First-principles data

When ilmenite zinc metastannate is calculated with SevenNet-l3i5 (machine-learned potential), the volume of the conventional unit cell (hexagonal axes) is 357.8 Å³ and the number of formula units Z is 6. We ran r2SCAN+U on Ce₃AmV₄O₁₆ (space group P4̄m2, no. 115) and found that its volume of the unit cell (Z = 1) is 352.3 Å³ and its volume per atom is 14.68 Å³. When TlAuBr₂Cl₂ (space group C2/c, no. 15) is calculated with r2SCAN+rVV10, the conventional cell volume (24 atoms) is 686.4 Å³. When BaPt₄Ga (space group F4̄3m, no. 216) is calculated with r2SCAN+SOC, the cell volume is 463.0 Å³, the number of atoms in the cell is 24 and the volume per atom is 19.29 Å³. We ran r²SCAN on NaBa₃NpO₆ (space group R3̄c, no. 167) and found that its unit-cell volume (hexagonal axes, 66 atoms) is 1176 Å³. We ran mBEEF on TaPt (space group Pm3̄m, no. 221) and found that its conventional cell volume (2 atoms) is 32.50 Å³. When Na2TaNbO6 (space group R3) is calculated with WC, the conventional cell volume (hexagonal axes) is 357.6 Å³ and the number of atoms in the cell is 30. We ran PET-OMat-S (machine-learned potential) on Ag₅In₄Sn (space group Cm, no. 8) (remark: doubtful: it relaxed to a cell whose proportions differ from the given one's by over 8%) and found that its cell volume V (20 atoms) is 447.6 Å³ and its volume per atom is 22.38 Å³.